Calculated properties

We ran r²SCAN on GdBS3 (Pna21) and found that its cell volume V is 391.6 Å³ and its number of atoms in the cell is 20. We ran rev-vdW-DF2 on monoclinic zirconium tetrachloride (P2/c) and found that its unit cell volume is 271.4 Å³ and its number of formula units Z is 2. When rhombohedral ordered InAl$_{0.5}$Ga$_{0.5}$O$_3$ (R3) is calculated with r²SCAN, the unit-cell volume (hexagonal axes) is 317.7 Å³ and the number of atoms in the cell is 30. We ran MACE-MPA-0 (machine-learned potential) on tetragonal RbYCr$_2$O$_6$ (P4/mmm) and found that its unit cell volume is 117.0 Å³ and its number of formula units Z is 1. When hexagonal LaPdHg (P$\bar{6}$2m) is calculated with GGA-PBEsol, the unit cell volume (9 atoms) is 206.2 Å³. We ran MACE-MPA-0+D3(BJ) (machine-learned potential) on rhombohedral YSc$_4$N$_5$ (R$\bar{3}$m) and found that its unit cell volume (hexagonal axes, Z = 3) is 355.9 Å³. When monoclinic ordered W$_{0.2}$Mo$_{0.8}$ (C2/m) is calculated with vdW-DF2, the unit cell volume is 168.5 Å³, the number of atoms in the cell is 10 and the volume per atom is 16.85 Å³. We ran GGA-PBE on CuPt-ordered In$_{0.5}$Ga$_{0.5}$Sb and found that its unit cell volume (hexagonal axes, 12 atoms) is 396.0 Å³ and its volume per atom is 33.00 Å³.